Simulation summary

N-type carriers in Ta2Co2AlSb [I-42d] was studied in r²SCAN with spin–orbit coupling (remark: The undoped crystal's own electrons and holes change the coefficient by 10 μV/K or more up to 10¹⁸ per cm³ at 900 K, and the second set's often at heavier doping and lower temperature too. Those values hang on the gap, and on giving electrons and holes the same relaxation time. HSE06 gives these bands a gap of 1.31 eV), where its thermopower at 900 K for a doping level of 1e+18 cm⁻³ equals -527 uV/K, its thermopower at 900 K for a doping level of 1e+19 cm⁻³ equals -555 uV/K, its thermopower at 900 K for a doping level of 1e+20 cm⁻³ equals -363 uV/K and its thermopower at 900 K for a doping level of 1e+21 cm⁻³ equals -184 uV/K.

Within r²SCAN with spin–orbit coupling, mobile holes (h⁺) in Ca2ZnSb2 [Cmc21] (remark: The undoped crystal's own electrons and holes change the coefficient by 10 μV/K or more up to 10¹⁸ per cm³ at 600 K and up to 10¹⁹ at 900 K, and the second set's often at heavier doping and lower temperature too. Those values, of which some even have their sign reversed, hang on the gap, and on giving electrons and holes the same relaxation time. r2SCAN usually makes a gap too narrow. HSE06 gives these bands a gap of 0.49 eV) is found to have a thermopower at 900 K for a doping level of 1e+18 cm⁻³ of -10 uV/K, a thermopower at 900 K for a doping level of 1e+19 cm⁻³ of 194 uV/K and a thermopower at 900 K for a doping level of 1e+20 cm⁻³ of 171 uV/K.

Within r²SCAN with spin–orbit coupling, n-type carriers in Rb2TeSe4 [C2/m] (remark: The undoped crystal's own electrons and holes change the coefficient by 10 μV/K or more up to 10¹⁸ per cm³ at 900 K, and the second set's often at heavier doping and lower temperature too. Those values hang on the gap, and on giving electrons and holes the same relaxation time. r2SCAN usually makes a gap too narrow. HSE06 gives these bands a gap of 1.62 eV) is found to have a thermopower at 900 K for a doping level of 1e+18 cm⁻³ of -646 uV/K, a thermopower at 900 K for a doping level of 1e+19 cm⁻³ of -494 uV/K, a thermopower at 900 K for a doping level of 1e+20 cm⁻³ of -300 uV/K and a thermopower at 900 K for a doping level of 1e+21 cm⁻³ of -127 uV/K.

Within r²SCAN with spin–orbit coupling, n-type carriers in CaZnSi2O6 clinopyroxene is found to have a thermopower at 900 K for a doping level of 1e+18 cm⁻³ of -526 uV/K, a thermopower at 900 K for a doping level of 1e+19 cm⁻³ of -329 uV/K and a thermopower at 900 K for a doping level of 1e+20 cm⁻³ of -149 uV/K.

Within r²SCAN+U with spin–orbit coupling, n-type carriers in CaNiF6 [R-3] (remark: The electrons are so heavy that they may hop rather than move in bands, which the calculation assumes) is found to have a thermopower at 900 K for a doping level of 1e+18 cm⁻³ of -892 uV/K, a thermopower at 900 K for a doping level of 1e+19 cm⁻³ of -693 uV/K, a thermopower at 900 K for a doping level of 1e+20 cm⁻³ of -495 uV/K and a thermopower at 900 K for a doping level of 1e+21 cm⁻³ of -295 uV/K.

Holes in Na5Y4Si4O16F [I-4] was studied in HSE06 with spin–orbit coupling (remark: The holes are so heavy that they may hop rather than move in bands, which the calculation assumes), where its thermopower at 900 K for a doping level of 1e+18 cm⁻³ equals 867 uV/K, its thermopower at 900 K for a doping level of 1e+19 cm⁻³ equals 668 uV/K, its thermopower at 900 K for a doping level of 1e+20 cm⁻³ equals 470 uV/K and its thermopower at 900 K for a doping level of 1e+21 cm⁻³ equals 271 uV/K.

Within r²SCAN with spin–orbit coupling, n-type carriers in Rb2ZnH4 [Pnma] is found to have a thermopower at 900 K for a doping level of 1e+18 cm⁻³ of -702 uV/K, a thermopower at 900 K for a doping level of 1e+19 cm⁻³ of -504 uV/K, a thermopower at 900 K for a doping level of 1e+20 cm⁻³ of -307 uV/K and a thermopower at 900 K for a doping level of 1e+21 cm⁻³ of -123 uV/K.

Within HSE06 with spin–orbit coupling, n-type carriers in Mg2ZrSnO6 [R3] is found to have a thermopower at 900 K for a doping level of 1e+18 cm⁻³ of -654 uV/K, a thermopower at 900 K for a doping level of 1e+19 cm⁻³ of -458 uV/K, a thermopower at 900 K for a doping level of 1e+20 cm⁻³ of -278 uV/K and a thermopower at 900 K for a doping level of 1e+21 cm⁻³ of -143 uV/K.